DFT results

## PS$_2$ScSe$_2$ [P1, triclinic]
PET-OMat-S (machine-learned potential) results
remark: without LO-TO splitting
highest phonon wavenumber at q = 0 (without LO–TO splitting): 551 cm^-1